DFT results

1. LiScO2 (space group I41/amd), lithium vacancy: r2SCAN with HSE06 band edges emission width at 300 K (electron capture at charge 0) 0.70 eV
2. Lu2Sn2O7 (space group Fd-3m), tin-on-lutetium antisite: r2SCAN with HSE06 band edges emission width at 300 K (hole capture at charge -1) 0.63 eV
3. stibnite Sb2S3, tellurium incorporated on the antimony sublattice, site 4c at 0.03 0.25 0.17: r2SCAN+rVV10 with HSE06 band edges emission width at 300 K (electron capture at charge 0) 0.38 eV
4. theta-Al2O3, aluminum vacancy, site 4i at 0.09 0 0.3: r2SCAN with HSE06 band edges emission width at 300 K (electron capture at charge -2) 0.80 eV
5. double perovskite Ba2YSbO6 (space group Fm-3m), yttrium-on-antimony antisite: r2SCAN with HSE06 band edges emission width at 300 K (electron capture at charge -1) 0.65 eV
6. Zn2OS (space group I-42d), sulfur interstitial: r2SCAN with HSE06 band edges emission width at 300 K (electron capture at charge +1) 0.40 eV
7. ceria (CeO2) (space group Fm-3m), interstitial Mo: HSE06 hybrid DFT emission width at 300 K (hole capture at charge +3) 0.48 eV